Calculated properties

| formula | symmetry | case | theory | result |
|---|---|---|---|---|
| trigonal BaReO3Cl3 | P31c | - | a learned potential, harmonic, on a structure that the potential relaxed and DFT didn't | upper-to-lower edge frequency ratio of the lowest phonon band gap (machine-learning potential, 1 if no gap) 1.27; zero-point energy from a machine-learned potential 51.9 meV atom⁻¹; MLIP vibrational entropy S_vib at 298 K 243.2 J/(mol K) |
| tetragonal BaNbO2N | P4/nmm | - | a learned potential, harmonic, on a structure that the potential relaxed and DFT didn't | upper-to-lower edge frequency ratio of the lowest phonon band gap (machine-learning potential, 1 if no gap) 1.03; zero-point energy from a machine-learned potential 60.0 meV atom⁻¹; MLIP vibrational entropy S_vib at 298 K 113.0 J/(mol K) |
| CrB-type HfPt | - | - | a learned potential, harmonic, on a structure that the potential relaxed and DFT didn't | upper-to-lower edge frequency ratio of the lowest phonon band gap (machine-learning potential, 1 if no gap) 1; zero-point energy from a machine-learned potential 21.4 meV atom⁻¹; MLIP vibrational entropy S_vib at 298 K 83.0 J/(mol K) |
| tetragonal K2Na3LiSb2 | P-4m2 | element: Li | PET-MAD, harmonic (on a structure that the potential relaxed and DFT didn't) | upper-to-lower edge frequency ratio of the lowest phonon band gap (machine-learning potential, 1 if no gap) 1.12; zero-point energy from a machine-learned potential 23.7 meV atom⁻¹; MLIP vibrational entropy S_vib at 298 K 320.8 J/(mol K); harmonic heat capacity at 298 K by a learned potential 192.0 J/(mol K); lithium phonon band centre from a machine-learned interatomic potential 206 cm-1; single-axis rms vibrational amplitude of lithium at 298 K with a machine learning interatomic potential 0.212 Å |
| monoclinic Ca4Si9O19F6 | P2 | - | a learned potential, harmonic, on a structure that the potential relaxed and DFT didn't | upper-to-lower edge frequency ratio of the lowest phonon band gap (machine-learning potential, 1 if no gap) 1.11; zero-point energy from a machine-learned potential 90.5 meV atom⁻¹; MLIP vibrational entropy S_vib at 298 K 612 J/(mol K) |
| tetragonal RbAg4Te3 | P4/mmm | element: Rb | PET-MAD, harmonic (on a structure that the potential relaxed and DFT didn't) | upper-to-lower edge frequency ratio of the lowest phonon band gap (machine-learning potential, 1 if no gap) 1; zero-point energy from a machine-learned potential 14.4 meV atom⁻¹; MLIP vibrational entropy S_vib at 298 K 424.8 J/(mol K); harmonic heat capacity at 298 K by a learned potential 196.8 J/(mol K); rubidium phonon band centre from a machine-learned interatomic potential 66 cm-1; single-axis rms vibrational amplitude of rubidium at 298 K with a machine learning interatomic potential 0.163 Å |
| tetragonal TiCrH3 | P4/nmm | element: H | PET-OMat, harmonic (on a structure that the potential relaxed and DFT didn't) | upper-to-lower edge frequency ratio of the lowest phonon band gap (machine-learning potential, 1 if no gap) 3.37; zero-point energy from a machine-learned potential 155.5 meV atom⁻¹; MLIP vibrational entropy S_vib at 298 K 54.5 J/(mol K); harmonic heat capacity at 298 K by a learned potential 52.0 J/(mol K); hydrogen phonon band centre from a machine-learned interatomic potential 1243 cm-1; single-axis rms vibrational amplitude of hydrogen at 298 K with a machine learning interatomic potential 0.129 Å |
| triclinic Ga2SiO5 | P-1 | - | a learned potential, harmonic, on a structure that the potential relaxed and DFT didn't | upper-to-lower edge frequency ratio of the lowest phonon band gap (machine-learning potential, 1 if no gap) 1.27; zero-point energy from a machine-learned potential 87.2 meV atom⁻¹; MLIP vibrational entropy S_vib at 298 K 112.8 J/(mol K) |